DFT results

PET-OMAD-S (machine-learned potential) run on MgSr (Pm-3m, #221) finished: mean linear thermal expansivity at 300 K = 26.04 ppm/K, Gruneisen gamma at 300 K = 1.347, isobaric heat capacity at 300 K = 50.16 J/(mol K), absolute entropy at 298.15 K = 87.12 J/(mol K)
a learned potential, harmonic, on a structure that the potential relaxed and DFT didn't run on P₈Cl (C2/m, #12) finished: upper-to-lower edge frequency ratio of the lowest phonon band gap (machine-learning potential, 1 if no gap) = 1.26, MLIP zero-point energy E_ZPE = 53.6 meV per atom, vibrational entropy at 298 K by a learned potential = 208.8 J/(mol K)
DFT (PBEsol) run on Al₂BP₃ (Imm2, #44) finished: mean linear thermal expansivity at 300 K = 3.441 ppm/K, Gruneisen gamma at 300 K = 0.573, isobaric heat capacity at 300 K = 115.50 J/(mol K), absolute entropy at 298.15 K = 107.46 J/(mol K)
a learned potential, quasi-harmonic to first order, at constant pressure, on a structure that the potential relaxed and DFT didn't run on Na₄MoRh₆Sb₆ (Im-3m, #229) finished: C_p at 300 K (MLIP) = 408 J/(mol K)